Computed values

compound	symmetry	theory	1D u_rms(K) at 298 K [angstrom]	1D u_rms(Sb) at 298 K [angstrom]	1D u_rms(Se) at 298 K [angstrom]
potassium tetraselenoantimonate	R3c	r²SCAN+rVV10	0.204	0.136	0.163